Calculated properties

Formula & Space group & Method & Electronic density of states near the Fermi level (within about 0.2 eV) [states/eV per atom] & Largest on-site spin moment [Bohr magnetons] & Magnitude of the largest atomic orbital magnetic moment [Bohr magnetons] \\
\hline
AgMnF3 & Pm-3m & r²SCAN+SOC & 0.179 & 4.524 & 0.004 \\